{"compound": "BaCu9Si4", "space_group": "#140", "method": "r2SCAN", "⟨q_Bader⟩(Ba) [e]": 1.22, "⟨q_Bader⟩(Cu) [e]": -0.09, "⟨q_Bader⟩(Si) [e]": -0.10}
{"compound": "S12Si3Tb4", "space_group": "#14", "method": "r2SCAN", "⟨q_Bader⟩(Tb) [e]": 2.00, "⟨q_Bader⟩(Si) [e]": 2.73, "⟨q_Bader⟩(S) [e]": -1.35}
{"compound": "NbPt9Ti2", "space_group": "#123", "method": "r2SCAN", "⟨q_Bader⟩(Ti) [e]": 1.68, "⟨q_Bader⟩(Nb) [e]": 1.69, "⟨q_Bader⟩(Pt) [e]": -0.56}
{"compound": "GeInPd4", "space_group": "#62", "method": "r2SCAN", "⟨q_Bader⟩(Pd) [e]": -0.29, "⟨q_Bader⟩(In) [e]": 0.68, "⟨q_Bader⟩(Ge) [e]": 0.49}
{"compound": "B2MgRu", "space_group": "#62", "method": "r2SCAN", "⟨q_Bader⟩(Mg) [e]": 1.67, "⟨q_Bader⟩(Ru) [e]": -0.51, "⟨q_Bader⟩(B) [e]": -0.58}
{"compound": "Ca2CuGa4Zn3", "space_group": "#115", "method": "r2SCAN", "⟨q_Bader⟩(Ca) [e]": 1.40, "⟨q_Bader⟩(Cu) [e]": -0.39, "⟨q_Bader⟩(Zn) [e]": -0.34, "⟨q_Bader⟩(Ga) [e]": -0.35}
{"compound": "Sr3Mg2Pd4", "space_group": "C2/m", "method": "r2SCAN", "⟨q_Bader⟩(Sr) [e]": 1.31, "⟨q_Bader⟩(Mg) [e]": 1.32, "⟨q_Bader⟩(Pd) [e]": -1.64}
{"compound": "Ba8In2Pt", "space_group": "#12", "method": "r2SCAN", "⟨q_Bader⟩(Ba) [e]": 0.73, "⟨q_Bader⟩(Pt) [e]": -1.86, "⟨q_Bader⟩(In) [e]": -1.99}
{"compound": "CdIO6Y", "space_group": "#163", "method": "r2SCAN", "⟨q_Bader⟩(Y) [e]": 2.29, "⟨q_Bader⟩(Cd) [e]": 1.44, "⟨q_Bader⟩(I) [e]": 3.64, "⟨q_Bader⟩(O) [e]": -1.23}
{"compound": "CFNa3O3", "space_group": "#167", "method": "r2SCAN", "⟨q_Bader⟩(Na) [e]": 0.89, "⟨q_Bader⟩(C) [e]": 2.31, "⟨q_Bader⟩(O) [e]": -1.36, "⟨q_Bader⟩(F) [e]": -0.89}
{"compound": "NiPt8W2", "space_group": "#12", "method": "r2SCAN", "⟨q_Bader⟩(W) [e]": 1.24, "⟨q_Bader⟩(Ni) [e]": 0.49, "⟨q_Bader⟩(Pt) [e]": -0.37}
{"compound": "Ni2ZrTe3", "space_group": "C2/m", "method": "r2SCAN", "⟨q_Bader⟩(Ni) [e]": 0.00, "⟨q_Bader⟩(Zr) [e]": 1.67, "⟨q_Bader⟩(Te) [e]": -0.56}
{"compound": "AgClF2", "space_group": "P-1", "method": "r2SCAN+rVV10", "⟨q_Bader⟩(Ag) [e]": 1.24, "⟨q_Bader⟩(Cl) [e]": 0.02, "⟨q_Bader⟩(F) [e]": -0.63}
{"compound": "LiErO2", "space_group": "I41/amd", "method": "r2SCAN", "⟨q_Bader⟩(Li) [e]": 0.91, "⟨q_Bader⟩(Er) [e]": 2.13, "⟨q_Bader⟩(O) [e]": -1.52}
{"compound": "La3Se6Ti", "space_group": "#36", "method": "r2SCAN+rVV10", "⟨q_Bader⟩(La) [e]": 1.86, "⟨q_Bader⟩(Ti) [e]": 1.57, "⟨q_Bader⟩(Se) [e]": -1.19}
{"compound": "FMn5O9", "space_group": "#1", "method": "r2SCAN+U+rVV10", "⟨q_Bader⟩(Mn) [e]": 1.97, "⟨q_Bader⟩(O) [e]": -1.01, "⟨q_Bader⟩(F) [e]": -0.71}